DFT results

- monoclinic GaAl2Sb3 [#9], Ga(Al) center, under growth conditions most conducive to the defect, on the 4a site at (0.0, 0.42, 1.0): r2SCAN+rVV10 with HSE06 band edges formation energy with Fermi level at valence band top (charge 0) -0.03 eV